First-principles data

Compound & Symmetry & System & Theory & Remark & Result \\
\hline
Sc$_4$TaN$_5$ & Immm & - & Eliashberg theory (on r²SCAN's linear response, with PBEsol's spin-orbit correction) & - & Sommerfeld constant from r2SCAN with any spin-orbit coupling correction included 7.31 mJ/(mol K²); superconducting transition temperature from anisotropic Eliashberg theory in r2SCAN, including any correction for spin-orbit coupling 12.6 K; electron-phonon coupling strength 0.77; isotropic Eliashberg T$_c$ (r2SCAN, SOC-corrected where applicable) 6.6 K; relative spread of the superconducting gap over the Fermi surface (r2SCAN, with any SOC correction) 191 %; clean-limit London penetration depth (r2SCAN, with any spin-orbit correction) 59 nm \\
EuGe$_2$I$_6$ & C2/m & - & r²SCAN+rVV10 & - & zz component of the Eu electric-field-gradient tensor in its principal axis system -3.72 ×10²¹ V/m²; electric field gradient asymmetry η at the europium nucleus 0.60; unsigned quadrupole coupling constant (QCC) of Eu 81.3 MHz; position of the highest-frequency peak in the europium NQR spectrum 23.0 MHz; zz component of the Ge electric-field-gradient tensor in its principal axis system -0.67 ×10²¹ V/m²; electric field gradient asymmetry η at the germanium nucleus 0.48 \\
orthorhombic antiperovskite Ca$_3$GeO & Pnma & Sb-for-Ca substitution (Sb$_{Ca}$) & a hydrogen-like model (on r²SCAN's band mass) & a hydrogen-like estimate & acceptor level above the VBM 0.00 eV \\
C$_2$HO$_2$Cl$_3$ & P2$_1$/c & - & r²SCAN+rVV10 & - & a-axis electron effective mass 6.1 m0; electron effective mass along b 12 m0 \\